When A15 tungsten is calculated with GFN1-xTB (tight binding), the lowest zone-center optical phonon frequency (negative if imaginary) is 45.01 cm^-1.

We ran vdW-DF2 on C6H10ClNO2 [P-1] (remark: doubtful: it includes the strain energy of another functional's geometry) and found that its formation enthalpy is -0.38 eV per atom.

We ran PET-OMat (a learned potential that was trained on PBE), at its own relaxed structure and not DFT's on Mn5Si3-type pentatitanium trisilicide and found that its formation enthalpy is -0.77 eV per atom. When it is measured, the formation enthalpy is -579 kJ/mol (hexagonal).

When RhPdPtSn [#216] is calculated with r2SCAN, the average net Bader charge per Rh atom is -0.26 e, the average net Bader charge per Pd atom is -0.10 e, the average net Bader charge per Pt atom is -0.61 e and the average net Bader charge per Sn atom is 0.98 e.

When La2Rh2AuSi3 [#38] is calculated with r2SCAN, the average interband contribution to Im(ε) in the 800–2500 nm range is 25.

We ran HSE06 on the (001) surface of Na3LiP2O7 [C2221] (ending in half a plane of Na over O, from the bulk band edges) and found that its E_vac − E_CBM is 0.23 eV.

We ran r2SCAN on the (001) surface plane of CaYRh2Zn [#44] (terminated by Y over Rh2Zn) and found that its workfunction is 2.46 eV.

When conduction electrons in matlockite-type barium chloride fluoride is calculated with r2SCAN+SOC, the absolute Seebeck coefficient S(T = 900 K) at doping level N = 1e+18 cm⁻³ is -567 μV K⁻¹, the absolute Seebeck coefficient S(T = 900 K) at doping level N = 1e+19 cm⁻³ is -370 μV K⁻¹ and the absolute Seebeck coefficient S(T = 900 K) at doping level N = 1e+20 cm⁻³ is -182 μV K⁻¹.

We ran r2SCAN on BaMn3As3 [P63/m] and found that its maximum spin moment within an atomic sphere is 3.43 μ_B.

When WMoSe2S2 [P-3m1] is calculated with r2SCAN+rVV10 shifted to the HSE06 gap, the calculated absorption onset relative to the band gap is 0.72 eV and the threshold energy for direct absorption of 10 per micrometer is 2.12 eV.

When Ti2Zn3Ga [Pmm2] is calculated with r2SCAN, the mean atomic volume is 15.0 Å3/atom.

We ran r2SCAN on BaAg2Ga5 [Immm] and found that its average net Bader charge per Ba atom is 1.26 e, its average net Bader charge per Ag atom is -0.51 e and its average net Bader charge per Ga atom is -0.05 e.

When In0.125Ga0.875As/GaAs0.9375P0.0625 on In0.0625Al0.9375As(001) is calculated with HSE06+SOC, the conduction band lineup (GaAs0.9375P0.0625 measured from In0.125Ga0.875As) is 0.173 eV, the valence band lineup (In0.125Ga0.875As measured from GaAs0.9375P0.0625) is 0.018 eV, the calculated energy gap of In0.125Ga0.875As is 1.059 eV and the calculated energy gap of GaAs0.9375P0.0625 is 1.249 eV.

When Al_Zr in zirconium orthosilicate [#141] is calculated with r2SCAN with HSE06 band edges, the (0/-1) charge transition level above the VBM is 1.26 eV and the (0/-1) charge transition level below the CBM is 5.19 eV.

When Ni_Au in HfZr2PtAu2Al3 [#38] (1 out of 8) is calculated with r2SCAN+rVV10, the electronic DOS in a window of about ±0.4 eV centered on the Fermi energy is 0.398 states/eV per atom.

We ran r2SCAN+U on Na2SrWF8 [#47] and found that its absolute local spin moment on W including SOC is 1.02 μ_B and its total ms (with SOC) is 1.97 μB per formula unit.

We ran r2SCAN on SrSc3(BO3)4 [#155] and found that its formation enthalpy is -3.10 eV per atom.

We ran r2SCAN on Ba3Mg7Pt4 [C2/m] and found that its formation enthalpy is -0.61 eV per atom.

When Li2BeGeO4 [I-4] is calculated with HSE06, the calculated band gap is 6.53 eV.

We ran r2SCAN on K4Cd2SnGe [#38] and found that its B/G is 1.77, its longitudinal sound velocity is 2.92 km s⁻¹, its speed of sound (transverse waves) is 1.66 km s⁻¹, its vm is 1.84 km s⁻¹, its θ_Debye is 167 K and its minimum lattice thermal conductivity is 0.32 W/m·K.

We ran r2SCAN on the (111) surface of antiperovskite Fe3RhN [Pm-3m] (ending in half a plane of N over Fe3Rh) and found that its tensile surface stress τ averaged over in-plane directions is 2.1 N/m.

We ran r2SCAN on PMN [#8] and found that its formation enthalpy is -2.31 eV per atom.

We ran r2SCAN on the (100) surface plane of B2SeS2 [#109] (terminated by B (out of BS) over S (out of BS) and B2Se2S2) and found that its surface energy σ is 0.75 J/m².

When conduction electrons in BaCu2O4 [#88] is calculated with HSE06+SOC (remark: The electrons are so heavy that they may hop rather than move in bands, which the calculation assumes), the peak relaxation-time-normalized power factor at room temperature is 13 ×10¹⁰ W/(m K² s), the peak relaxation-time-normalized power factor at 600 K is 16 ×10¹⁰ W/(m K² s) and the peak relaxation-time-normalized power factor at 900 K is 19 ×10¹⁰ W/(m K² s).